## La$_{21}$Mn$_{8}$C$_{12}$Bi$_{7}$ in #225, La–Mn antisite pair, charge: 0
r2SCAN results
remark: ends as another defect, in which an exchanged atom lies far from the site that it was given
antisite pair formation energy (nearby sites): 3.41 eV

## Hf$_{5}$Si$_{3}$ in #193, Hf–Si antisite pair, charge: 0
r2SCAN results
antisite pair formation energy (nearby sites): 4.82 eV

## UCu$_{4}$Al$_{8}$ in #139, Al–Cu antisite pair, charge: 0
r2SCAN results
antisite pair formation energy (nearby sites): 0.46 eV